Calculated properties

At the r2SCAN level, Li11 N4 [Pm] shows a unit cell volume (Z = 1) of 132.9 Å³.
According to PET-OMat-S (machine-learned potential), La2Ni2O5 [C2/c] has a volume of the conventional unit cell (36 atoms) of 472.9 Å³.
According to HSE06, Cu3 Gd11 O24 Sr1 Zr1 [P1] has a unit cell volume (40 atoms) of 546.8 Å³.
At the AM05 level, Mn3 Si2 [R-3m] shows a unit cell volume (hexagonal axes, Z = 6) of 364.2 Å³.
According to r2SCAN+D3(BJ)-ATM, Li1 O1 [P-6m2] has a volume of the conventional unit cell (4 atoms) of 32.20 Å³.
According to r2SCAN, Co2 Cu1 Mn1 N1 [P4/mmm] has a cell volume V of 54.10 Å³, a number of formula units Z of 1 and a volume per atom of 10.82 Å³.
According to r2SCAN+rVV10, In1 Te3 Y1 [R3m] has a unit cell volume (hexagonal axes) of 529.7 Å³, a number of atoms in the cell of 15 and a volume per atom of 35.31 Å³.
At the PBEsol level, Co2 Si1 Zn2 [P-3m1] shows a volume of the conventional unit cell (Z = 1) of 62.96 Å³ and a volume per atom of 12.59 Å³.
At the rVV10 level, Bi1 O6 Pb1 Ti2 [R3] shows a unit cell volume (hexagonal axes, 30 atoms) of 454.8 Å³.
According to PBEsol, PdInGaTe3 [P3m1] has a volume of the conventional unit cell (6 atoms) of 148.0 Å³.
According to r2SCAN, Ge2 Sb2 Se1 Te4 [Cm] has a unit-cell volume of 561.3 Å³ and a number of formula units Z of 2.
At the r2SCAN level, SrYAuSi3 [Fmmm] shows a volume of the conventional unit cell of 1036 Å³ and a number of atoms in the cell of 48.
According to r2SCAN+rVV10, Be1 Ge1 P2 [I-42d] has a conventional cell volume of 277.6 Å³ and a number of atoms in the cell of 16.
According to BEEF-vdW, Al1 Au1 Ti1 [Immm] has a volume of the unit cell (Z = 4) of 199.5 Å³.
According to MACE-MPA-0 (machine-learned potential), ordered PbS<sub>0.25</sub>Se<sub>0.25</sub>Te<sub>0.5</sub> [C2/m] has a unit cell volume (16 atoms) of 512.3 Å³.
At the LDA level, ordered Al<sub>0.25</sub>In<sub>0.25</sub>Ga<sub>0.5</sub>P<sub>0.25</sub>Sb<sub>0.75</sub> [Pm] shows a unit cell volume (8 atoms) of 217.4 Å³ and a volume per atom of 27.18 Å³.